With r2SCAN meta-GGA, we obtain for chalcopyrite zinc silicon nitride(1 0 1) (terminated by a half-occupied layer of N, with Zn beneath) a filled surface states above valence top of 1.53 eV, an empty surface states below conduction bottom of 0.90 eV and a tensile surface stress averaged over directions of 0.3 N/m.

Calculations on FeGa<sub>2</sub>VO<sub>6</sub> (C2/c) with r2SCAN+U yield a hole mass (along c) of 5.1 m_e.

With r2SCAN meta-GGA, we obtain for LuAl<sub>2</sub>Si<sub>2</sub> (P-3m1) (under biaxial strain of +1.6% in the (0001) plane, other dimensions fixed) a lowest optical phonon at the zone centre (negative if imaginary) of 142.8 cm⁻¹.

With r2SCAN+U+rVV10, we obtain for Cs3KMn2Br8 (P-3m1) a field gradient Vzz (K) of -1.20 ×10²¹ V/m², a field gradient's asymmetry (K) of 0.00, a quadrupole coupling size (K) of 1.75 MHz, a highest NQR line (K) of 0.877 MHz, a field gradient Vzz (Mn) of -3.25 ×10²¹ V/m² and a field gradient's asymmetry (Mn) of 0.00.

Calculations on Hf<sub>2</sub>TaMn<sub>3</sub> (P6<sub>3</sub>/mmc) with r2SCAN+DMFT at 600 K with a fixed double counting yield a resistivity's change with a tenth of the assumed scattering rate of 49 %.

Calculations on CdZn<sub>2</sub>SeTe<sub>2</sub> (P2) (+1.2% [010] uniaxial strain) with PBEsol+U (remark: doubtful: the gap is so narrow that the bands may be crossed or inverted) yield a calculated smallest direct gap of 0.261 eV.

Calculations on Sr3Fe3TaSi2O14 (P321) with r2SCAN+U and HSE06 yield a largest longitudinal e of 0.43 C/m², a largest longitudinal d of 7.3 pC/N, a largest shear d of 14.7 pC/N, a size of hydrostatic d of 0.0 pC/N, a largest longitudinal g of 62.3 mV m/N and a largest thickness coupling k2 of 1.2 %.

Calculations on Ti<sub>2</sub>GaC MAX phase with r2SCAN meta-GGA yield a phonon-limited resistivity at 300 K of 15.0 μΩ cm.